copper germanium telluride (010) (Imm2) on InGaSb$_{2}$(001) (P$\bar{4}$m2) [zincblende (100)] by r²SCAN+rVV10 -> shortest nearest-neighbour distance across the interface 2.58 Å, interface dipole potential 0.37 eV
manganese aluminum (101) (P4/mmm) on potassium selenide (111) (Fm$\bar{3}$m) by r²SCAN+rVV10 -> shortest nearest-neighbour distance across the interface 3.36 Å, interface dipole potential 1.59 eV
gallium phosphate (10$\bar{1}$0) (P3$_{1}$21) on tantalum pentoxide (100) (C2/c) by r²SCAN+rVV10 -> shortest nearest-neighbour distance across the interface 1.85 Å
diplatinum silicide (101) (I4/mmm) on aluminum phosphide (110) (F$\bar{4}$3m) by r²SCAN+rVV10 -> shortest nearest-neighbour distance across the interface 2.32 Å, interface dipole potential 0.0842 eV